First-principles data

RbK5I6 in C2/m; MACE-MPA-0+D3(BJ) (machine-learned potential); cell volume (Z = 2) 1051 Å³; volume per atom 43.81 Å³
ordered Ta0.5Nb0.5Mo3 in P4/mmm; GGA-PBEsol; cell volume 129.6 Å³; number of atoms in the cell 8
Pd3Br2Cl4 in P-1; r²SCAN+rVV10; cell volume 426.6 Å³; number of atoms in the cell 18
Mg2ZrIr3 in Cmmm; PET-OMAD-S (machine-learned potential); cell volume 372.4 Å³; number of formula units Z 4
Ba2RuO6 in Cmcm; r²SCAN; cell volume 1038 Å³; number of formula units Z 8; volume per atom 14.42 Å³
Mg3NBi in Pm-3m; DFT-LDA; cell volume 84.49 Å³; number of formula units Z 1
HfPtSi in Pnma; r²SCAN; cell volume (12 atoms) 192.0 Å³
Mn2CoNi in Pm-3m; r²SCAN; cell volume (16 atoms) 191.5 Å³
MoCoSi in P-62m; PET-MAD-S 1.6 (machine-learned potential); cell volume 111.5 Å³; number of formula units Z 3
CoCu8 in I4/mmm; GGA-PBEsol; cell volume 201.6 Å³; number of atoms in the cell 18; volume per atom 11.20 Å³
CdSc2O in R-3m; HISS; cell volume (hexagonal axes, Z = 3) 198.9 Å³
Sr3Bi5 in Fdd2; r²SCAN; cell volume (Z = 8) 2323 Å³
Hf4S2Se3Te3 in P3m1; rVV10; cell volume 324.2 Å³; number of formula units Z 1; volume per atom 27.01 Å³
BP in P63/mmc; DFT-LDA; cell volume 61.22 Å³; number of formula units Z 2
PdTe5 in P-3m1; r²SCAN; cell volume 172.0 Å³; number of formula units Z 1
mercury telluride in P6_3/mmc; SevenNet-0 (machine-learned potential); cell volume 139.9 Å³; number of formula units Z 2
Y2NiIn8 in P4/mmm; r²SCAN; cell volume 253.4 Å³; number of atoms in the cell 11
rock-salt thulium arsenide; rVV10; cell volume 193.0 Å³; number of atoms in the cell 8
Y4O in Pm-3m; GGA-PBEsol; cell volume 116.0 Å³; number of formula units Z 1
SnPtS4 in P-3m1; rev-vdW-DF2; cell volume (12 atoms) 246.4 Å³
Na3HTe in Pnma; r²SCAN; cell volume 466.6 Å³; number of atoms in the cell 20; volume per atom 23.33 Å³
orthorhombic perovskite CaCrO3; r²SCAN; cell volume (Z = 4) 208.8 Å³; volume per atom 10.44 Å³
Zn4TeSe3 in P-43m; GGA-PBE; cell volume 199.6 Å³; number of formula units Z 1
LaZrCu in Cmcm; r²SCAN; cell volume 283.9 Å³; number of formula units Z 4